Computed values

rhombohedral TiNiSi4 [No. 166] by GGA-PBEsol -> cell volume V (hexagonal axes) 260.2 Å³, number of formula units Z 3, volume per atom 14.46 Å³
cubic W6PtAg [No. 200] by r²SCAN -> cell volume V (Z = 1) 126.5 Å³